Calculated properties

When Na-doped SnS (10^19.83 cm⁻³) grown at 700 °C with an anion share of 1 is calculated with VASP (PBEsol with hybrid band edges), the log10 of the hole concentration in cm⁻³ is 20.01, the log10 of the compensating charge concentration in cm⁻³ is 15.18, the base-10 logarithm of the equilibrium solubility in cm⁻³ is 20.55 and the supersaturation (μ − μ_sat) is -0.310 eV.